[MACE-MPA-0 (machine-learned potential)] Ni₄WTi₅ (P4/mmm): lowest optical phonon frequency at Γ (imaginary shown as negative) = 49.11 1/cm
[PBEsol+DMFT at 600 K with a fixed double counting, paramagnetic] ScTi3N4 (Cmmm): calculated paramagnetic-phase band gap from dynamical mean-field theory = 0.0 eV, DMFT quasiparticle mass enhancement m*/mb = 1.19, DMFT-calculated electronic heat capacity coefficient per f.u. = 9.0 mJ/(mol K²), largest equal-time local moment ⟨m_z²⟩^(1/2) from dynamical mean-field theory (DMFT) = 1.44 Bohr magnetons, largest long-time local moment (z component, paramagnetic DMFT) = 0.11 Bohr magnetons